We ran MACE-MPA-0 (machine-learned potential) on CuGa$_3$P$_2$S$_2$ (P$\bar{4}$m2, #115) (remark: without LO-TO splitting) and found that its top zone-centre optical mode is 346 cm-1.